First-principles data

## M-YTaO₄ (space group C2/c), Co(Ta), at the allowed chemical potentials that minimize its formation energy
r2SCAN with HSE06 band edges results
formation energy with the Fermi level at midgap: 0.74 eV

## Na₃ZnB₅O₁₀ (space group P2₁/c)
r²SCAN results
calculated band gap: 4.98 eV

## SrNiUS₄ (space group P2₁/m)
r²SCAN results
V_zz at the Sr nucleus: 2.56 ×10²¹ V/m²
strontium electric field gradient (EFG) asymmetry parameter: 0.83
magnitude of the Sr quadrupole coupling constant: 18.9 MHz
position of the highest-frequency peak in the strontium NQR spectrum: 2.96 MHz
V_zz at the Ni nucleus: -7.42 ×10²¹ V/m²
nickel electric field gradient (EFG) asymmetry parameter: 0.24

## ordered Mg₀.₇₅Cd₀.₂₅O (space group Pmn2₁)
strained cells' levels (r2SCAN, without spin-orbit coupling) results
hole deformation potential: 2.9 eV

## SrTi4(AsO4)6 (space group R-3)
r²SCAN results
one-dimensional rms displacement of Sr atoms at 298 K: 0.169 Å
one-dimensional rms displacement of Ti atoms at 298 K: 0.076 Å
one-dimensional rms displacement of As atoms at 298 K: 0.076 Å
one-dimensional rms displacement of O atoms at 298 K: 0.115 Å

## ScZr₆N₈ (space group Fm3̄m), compare: mixture
RPBE against the same mixture relaxed again results
energy above the competing-phase mixture (RPBE): 25 meV/atom

## PdCu3 (space group P63/mmc)
HSE06 results
formation enthalpy: -0.16 eV/atom

## langbeinite-type K₂Mg₂Be₃F₁₂
r²SCAN results
energy above the convex hull: 1 meV/atom
atomization energy per atom: 4.98 eV/atom
mass density: 2.65 g/cm³

## (001)-oriented K₂NaMnO₄ surface (space group Fddd), terminated by K over Na
r2SCAN+U results
half the trace of the surface stress tensor (tensile positive): 0.0 N/m

## TiIrAgCu (space group F4̄3m)
HSE12s results
DOS within ~0.2 eV of E_F: 0.535 states/eV per atom
average Fermi velocity: 4.979 10⁵ m/s

## Al₃BC (space group P6₃/mmc)
r²SCAN results
average Bader charge of Al: 2.29 e
average Bader charge of B: -3.63 e
average Bader charge of C: -3.24 e

## Ge₃O₄ (space group P4₂/mbc), Cl(O), on the 8g position, fractional coordinates 0.33, 0.83, 0.25
r2SCAN with HSE06 band edges results
no-phonon line energy for hole trapping by the defect in charge state 0: 2.22 eV
relaxation energy E_rel (hole capture, initial charge 0): 0.69 eV
avg. phonon energy (h⁺ capture at q = 0): 41 meV
lower bound on the Huang–Rhys factor S for hole capture in charge state 0: 16.9
classical energy barrier for hole capture by multiphonon emission at charge 0: 0.83 eV
E_em (radiative h⁺ capture, initial charge 0): 1.52 eV

## La2RhGa10 (space group I4/mmm)
r²SCAN results
remark: metallic, and in good metals electrons carry most of the heat
longitudinal sound velocity: 4.21 km/s
S-wave velocity V_S: 2.15 km/s
average sound velocity: 2.41 km/s
Debye temperature: 267 K
κ_ph,min: 0.66 W/(m K)

## ordered Sn₀.₁₈₇₅Si₀.₈₁₂₅ (space group Cm), neutral Va(Sn) (site 1 of 3), silicon-rich, 32 atoms/cell
HSE06 results
remark: doubtful: it includes the strain energy of another functional's geometry
formation energy: 3.51 eV

## Cs₄PoS (space group P4/mmm)
r2SCAN shifted to the HSE06 gap+SOC results
calculated absorption onset relative to the band gap: 0.33 eV
energy at which direct absorption first reaches 10 per micrometre: 2.78 eV
direct absorption coefficient at 589 nm: 0.61 per μm
maximum theoretical PV efficiency for a 0.5-micrometer-thick absorber (direct absorption only): 17.6 %

## Pd₂Te (space group Pnma)
r2SCAN+rVV10 results
magnetization M: 0.00 μ_B/atom

## Sr₂Al₂SiO₇ (space group P2₁), p-type transport
r2SCAN+SOC results
remark: The holes are so heavy that they may hop rather than move in bands, which the calculation assumes
S (600 K, doping 1e+18 cm⁻³): 789 uV/K
S (600 K, doping 1e+19 cm⁻³): 590 uV/K
S (600 K, doping 1e+20 cm⁻³): 392 uV/K
S (600 K, doping 1e+21 cm⁻³): 192 uV/K

## C₂H₅IN₆PbS (space group P2₁/c)
r2SCAN+rVV10 results
formation enthalpy: -0.06 eV/atom

## LaFeGa (space group C2/m)
r²SCAN results
La 5d projected DOS at the Fermi level (states/eV per La atom): 0.53
La 4f projected DOS at the Fermi level (states/eV per La atom): 0.065
Fe 3d projected DOS at the Fermi level (states/eV per Fe atom): 0.49
Ga 4s projected DOS at the Fermi level (states/eV per Ga atom): 0.027
Ga 4p projected DOS at the Fermi level (states/eV per Ga atom): 0.27

## ordered Mg₀.₅Cd₀.₂₅Zn₀.₂₅Se (space group I4̄2m), Li(Zn)
DD-RSH-CAM results
transition level ε(+/−) measured from the VBM: 0.86 eV
transition level ε(+/−) measured down from the CBM: 2.59 eV

## Ba3SrGe2 (space group Ibam)
r²SCAN results
modulus of hydrostatic compression: 17.8 GPa

## CuZn (110) deposited on 4H-type SiC (112̄0)
r2SCAN+rVV10 results
remark: this method failed its lab check
work of interfacial separation per unit area: 2.31 J m-2
work of adhesion (capped at twice the metal surface energy): 2.31 J m-2
wetting angle: 64 degrees

## Tl₃NpBr₇ (space group Cm)
r2SCAN+rVV10 results
formation enthalpy: -1.24 eV/atom

## TbIr₂B₂ (space group Fddd)
r²SCAN results
real relative permittivity (n² − k²) at 633 nm: 6.9
absorptive part ε_2 of the complex permittivity for 633 nm light: 10

## LiGdYbS₃ (space group C2/m)
r²SCAN results
mean Li Bader volume: 3.6 Å^3
mean Gd Bader volume: 16.3 Å^3
mean Yb Bader volume: 16.4 Å^3
mean S Bader volume: 29.7 Å^3

## BaTaS₃ (space group Pnma)
r²SCAN results
average imaginary part of the interband relative permittivity (800–2500 nm): 0.74

## CrMnAsP (space group P2₁), superlattice, 2/2 stacking
HSE06 results
remark: doubtful: it relaxed to a cell whose proportions differ from the given one's by over 8%
volume: 16.6 Å^3/atom

## Ca2GeB2O7 (space group P-421m)
r²SCAN results
largest electro-optic tensor element r_ij: 0.11 pm/V
(n³r)_max: 0.60 pm/V
largest electro-optic n³r normalised to the permittivity along the field: 0.08 pm/V

## ScTiRh₄Al₂ (space group P4/mmm)
r²SCAN results
average Bader charge of Sc: 1.58 e
average Bader charge of Ti: 1.54 e
average Bader charge of Rh: -1.64 e
average Bader charge of Al: 1.73 e

## ordered Zr₁.₅Ti₁.₅C₂ (space group C2)
PET-OMAD-S (machine-learned potential) results
B_0: 178 GPa

## BaSeO₄ (space group P2₁/c)
r²SCAN results
remark: without LO-TO splitting
maximum zone-center phonon frequency (no LO-TO splitting): 894 cm⁻¹

## ReO₃F (space group P2/c)
HSE06 results
calculated minimum direct energy gap: 4.58 eV
calculated band gap with SOC: 4.48 eV